r2SCAN+rVV10 run on K₂Cu₃Se₃ (P6₃/mcm) finished: least plasma energy over polarisations = 0.05 eV, ratio of the second-greatest to the greatest of the three principal plasma energies = 1, share of sunlight that a flat surface absorbs = 64 %, transmittance of daylight through a film 10 nm thick = 96 %, plasmonic quality −ε1/ε2 at 633 nm = 0.00, reflectance at 633 nm = 4 %